DFT results

- Ge1 Ir1 Zr1 (space group P-62m): r²SCAN G 103 GPa, Young's modulus of elasticity 264 GPa, Poisson ratio 0.29, density ρ 11.8 g/cm^3, bulk modulus under hydrostatic loading 207 GPa, universal elastic anisotropy index 0.01
- Mn2IBr2F (space group P3m1): r2SCAN+U+rVV10 G 10.2 GPa, Young's modulus of elasticity 27.6 GPa, Poisson ratio 0.35, density ρ 4.84 g/cm^3, bulk modulus under hydrostatic loading 28.8 GPa, universal elastic anisotropy index 1.0